MgPt6In intermetallic in P4/mmm / DFT-r2SCAN / ΔH_f: -0.53 eV/atom
NpSeBr in Pmmn / r²SCAN+rVV10 / exfoliation energy: 15.2 meV Å⁻² / E_exfol/atom: 64 meV atom⁻¹ / depth of the monolayer valence band maximum below the vacuum level: 5.19 eV / monolayer electron affinity: 3.99 eV
MnCaOS in Cmc21 / DFT-r2SCAN / vib. free energy (50 K): 46 meV atom⁻¹ / vib. free energy (100 K): 44 meV atom⁻¹ / vib. free energy (200 K): 30 meV atom⁻¹ / vib. free energy (298 K): 8 meV atom⁻¹ / vib. free energy (600 K): -101 meV atom⁻¹ / vib. free energy (1000 K): -304 meV atom⁻¹
zinc-blende GaP in F-43m, O on P's site next to a vacancy of Ga / DFT-r2SCAN (remark: v_Ga can rearrange into a lower defect) / binding energy of the complex (positive means attraction) for (O_P-V_Ga)⁰ formed from O_P⁺¹ + V_Ga⁻¹: 1.81 eV / binding energy of the complex (positive means attraction) for (O_P-V_Ga)⁻¹ formed from O_P⁺¹ + V_Ga⁻²: 2.08 eV / binding energy of the complex (positive means attraction) for (O_P-V_Ga)⁻² formed from O_P⁺¹ + V_Ga⁻³: 2.35 eV
A15 W / HSEsol / average DOS within approximately ±0.2 eV of the Fermi level: 0.180 states/eV per atom
PdP2S6 in C2 / r²SCAN+rVV10 / Pugh's ratio B/G: 1.69 / longitudinal sound velocity v_L: 4.08 km s⁻¹ / transverse sound velocity: 2.35 km s⁻¹ / Debye-averaged speed of sound: 2.60 km s⁻¹ / Debye temp.: 282 K / minimum lattice thermal conductivity κ_min: 0.64 W/(m·K)
NiPt3O6 in Cmmm / r²SCAN+U / calculated smallest direct gap: 0.51 eV
ordered LaTe0.8S0.2 in I4/mmm / r²SCAN+rVV10 / ħω_p (intraband, unscreened): 3.77 eV / lowest principal unscreened plasma frequency: 2.42 eV / lowest plasmon energy: 10.97 eV / absorptance averaged over the solar spectrum in the opaque limit: 53 % / luminous transmittance of a 10 nm thick film: 71 % / spectral width of the indefinite-permittivity range: 0.00 eV
calcium iridium boride CaIr4B4 in P42/n / DFT-r2SCAN / colour parameter L*: 74 / CIELAB a*: -2 / CIELAB yellow-blue coordinate b*: 2 / C*: 3
La6RhIrIn2 intermetallic in R-3 / DFT-r2SCAN / V_zz(La): -4.83 ×10²¹ V/m² / magnitude of the La quadrupole coupling constant: 24.0 MHz / highest ν_NQR(La): 4.88 MHz / V_zz(Rh): 1.45 ×10²¹ V/m² / EFG asymmetry parameter η at the Rh site: 0.00
NH4OCl in P21/c / r²SCAN+rVV10 / DOS effective mass m_d* of the conduction band: 1.2 m0 / effective conduction band density of states (300 K): 3.1e+19 cm⁻³ / gap to the next-higher conduction band: 0.27 eV / hole effective mass m_h*: 2.9 m0 / hole density-of-states effective mass: 4.5 m0 / valence band effective density of states N_v at room temperature: 2.4e+20 cm⁻³
titanium gold silicide Ti4AuSi4 in C2/m / DFT-r2SCAN / interband part of Im ε(ω) at a photon energy of 0.5 eV: 48 / interband part of Im ε(ω) at a photon energy of 0.75 eV: 47 / interband part of Im ε(ω) at a photon energy of 1 eV: 39 / interband part of Im ε(ω) at a photon energy of 1.25 eV: 30 / interband part of Im ε(ω) at a photon energy of 1.5 eV: 24 / interband part of Im ε(ω) at a photon energy of 2 eV: 20
sodium zinc oxide Na11Zn2O8 in Pmm2 / DFT-r2SCAN / ρλ along the worst axis: 369 ×10⁻¹⁶ Ω m² / transport spin polarization P_t: -99 %
LaCuOSe in P4/nmm, neutral Cu vacancy, Cu-rich / DFT-r2SCAN / unrelaxed defect formation energy: 0.13 eV
MnPt in Pmma / MACE-MPA-0 (machine-learned potential) (remark: not the ground state) / lowest optical-branch frequency at the BZ center (negative for an imaginary mode): 56.47 cm⁻¹
LaRuSn2 intermetallic in P21/m / DFT-r2SCAN / reflectivity (450 nm): 42 % / reflectivity (550 nm): 47 % / reflectivity (633 nm): 45 % / reflectivity (650 nm): 44 %
YSc3B4O12 in R32 / DFT-r2SCAN / dE_g/dP: 27.0 meV/GPa / calculated volume deformation potential of the band gap a_V: -4.30 eV / calculated volume deformation potential of the minimum direct band gap: -5.40 eV / incompressibility K: 159 GPa
niobium oxide Nb6O in C2/m / DFT-r2SCAN / reflectivity (450 nm): 54 % / reflectivity (550 nm): 56 % / reflectivity (633 nm): 60 % / reflectivity (650 nm): 60 %
cobalt chromium nitride CoCrN2 in I-42d / DFT-r2SCAN / cell volume per atom: 10.4 A^3/atom
NaLiBa2Br6 in P21/c / r²SCAN+rVV10 shifted to the HSE06 gap / refractive index in the long-wavelength limit: 1.83 / high-frequency dielectric constant: 3.35 / refractive index at 589 nm: 1.86 / double refraction at long wavelengths: 0.015 / refractive-index anisotropy at 589 nm: 0.015 / Abbe's number: 34
CdThF6 in Fm-3m / DFT-HSE06 / calculated band gap: 7.48 eV
barium gold tin sulfide BaAu2SnS4 in I222 / r²SCAN+rVV10 / Pugh's ratio B/G: 3.00 / longitudinal sound velocity v_L: 2.86 km s⁻¹ / transverse sound velocity: 1.38 km s⁻¹ / Debye-averaged speed of sound: 1.55 km s⁻¹ / Debye temp.: 155 K / minimum lattice thermal conductivity κ_min: 0.36 W/(m·K)
FeCoRh4Ga2 in P4/mmm / DFT-r2SCAN / interband part of Im ε(ω) at a photon energy of 3 eV: 22 / interband part of Im ε(ω) at a photon energy of 5 eV: 6.5
lithium bismuth manganese chloride LiBiMnCl6 in P-31c / r²SCAN+U+rVV10 / magnetization M: 0.00 Bohr magnetons per atom
AlNb4C3 MAX phase / PBE0 / a: 3.126 angstrom / lattice constant c: 24.116 angstrom; vs experiment: a = 3.13, c = 24.12 Å
NiCr3P6Te2O24 in P1 / r²SCAN+U / bulk modulus B: 58 GPa
La3CrWO6S3 in P63/m / DFT-r2SCAN / relative change in cell parameter a (%) for a relative volume change of 1%: 0.33 / percent c-axis strain at 1% volumetric strain: 0.35
titanium palladium platinum germanide Ti2PdPtGe2 in Pm / DFT-r2SCAN / m_e*: 1.70 m0
iron germanide Fe3Ge in Pmmn / DFT-r2SCAN / partial DOS of Fe 3d states at E_F per eV and Fe atom: 0.47 / partial DOS of Ge 4s states at E_F per eV and Ge atom: 0.051 / partial DOS of Ge 4p states at E_F per eV and Ge atom: 0.25
Y3(BO3)S3 in P-1 / DFT-r2SCAN / square root of the a-axis mean-square displacement of O at 298 K: 0.089 angstrom / r.m.s. amplitude of vibration of oxygen parallel to the b axis at 298 K: 0.098 angstrom / r.m.s. amplitude of thermal vibration of O along the c-axis at T = 298 K: 0.089 angstrom / square root of the a-axis mean-square displacement of S at 298 K: 0.082 angstrom / r.m.s. amplitude of vibration of sulfur parallel to the b axis at 298 K: 0.080 angstrom / r.m.s. amplitude of thermal vibration of S along the c-axis at T = 298 K: 0.079 angstrom
nickel palladium aluminum arsenide Ni4PdAlAs in P4/mmm / DFT-r2SCAN (remark: metallic, and in good metals electrons carry most of the heat) / Pugh's ratio B/G: 2.13 / longitudinal sound velocity v_L: 6.01 km s⁻¹ / transverse sound velocity: 3.23 km s⁻¹ / Debye-averaged speed of sound: 3.61 km s⁻¹ / Debye temp.: 462 K / minimum lattice thermal conductivity κ_min: 1.3 W/(m·K)
MnPtNi2N in P4/mmm / DFT-r2SCAN (remark: doubtful) / cell volume per atom: 11.2 A^3/atom